Computed values

We ran r2SCAN on indium chromium sulfide (InCr3S5) in C2/m and found that its magnetization M is 0.00 μB/atom.